Simulation summary

## VMn₂Zn in Fm3̄m
DFT-r2SCAN results
volume of the conventional unit cell (16 atoms): 222.4 Å³

## SrMo₂O₄(AsO₄)₂ in P2₁/c
DFT-r2SCAN results
volume of the conventional unit cell: 476.7 Å³
number of formula units Z: 2